First-principles data

PET-OMat-S (machine-learned potential) gives CuMnSb [I-4m2] a unit cell volume (6 atoms) of 113.8 Å³.
r²SCAN predicts that LiLuC2O6 [R-3] has a cell volume V (hexagonal axes) of 311.3 Å³, a number of atoms in the cell of 30 and a volume per atom of 10.38 Å³.
GGA-PBEsol predicts that damiaoite (PtIn2) has a conventional cell volume (Z = 4) of 257.0 Å³.
r²SCAN+SOC predicts that FrScTe2 [P63/mmc] has a unit cell volume (Z = 2) of 296.0 Å³.
r²SCAN gives wadsleyite (Mg2SiO4) [Imma] a unit cell volume of 537.6 Å³ and a number of atoms in the cell of 56.
MS2 predicts that SiSn [P63mc] has a cell volume V of 216.4 Å³ and a number of formula units Z of 4.
GGA-PBEsol predicts that HfZrSi2O8 [Imm2] has a unit cell volume of 245.1 Å³, a number of formula units Z of 2 and a volume per atom of 10.21 Å³.
PET-OMAD-S (machine-learned potential) gives zincblende SiGe [F-43m] a unit cell volume (8 atoms) of 169.7 Å³.
r²SCAN+rVV10 predicts that ScTeI [Pmmn] has a unit cell volume of 201.8 Å³, a number of atoms in the cell of 6 and a volume per atom of 33.64 Å³.
PET-OMat-S (machine-learned potential) gives HfNbV2O8 [P2] a cell volume V of 154.4 Å³ and a number of formula units Z of 1.
rigid-ion Morse (force field) predicts that Zr2TiSnO8 [I-4m2] has a cell volume of 309.6 Å³, a number of formula units Z of 2 and a volume per atom of 12.90 Å³.
GGA-PBEsol predicts that Sn2Pb3CGe4 [R3m] has a cell volume V (hexagonal axes) of 831.1 Å³ and a number of formula units Z of 3.
GGA-PBEsol gives PrFeGe3 [I4mm] a cell volume V (10 atoms) of 176.0 Å³ and a volume per atom of 17.60 Å³.
DFT-LDA predicts that antiperovskite Lu3AlC [Pm-3m] has a cell volume V (Z = 1) of 100.0 Å³.
GGA-PBEsol gives SnGe [P63mc] a conventional cell volume (4 atoms) of 113.7 Å³.
rigid-ion Morse (force field) gives BaCaTi2O6 [P4mm] (remark: doubtful) a cell volume of 121.1 Å³ and a number of atoms in the cell of 10.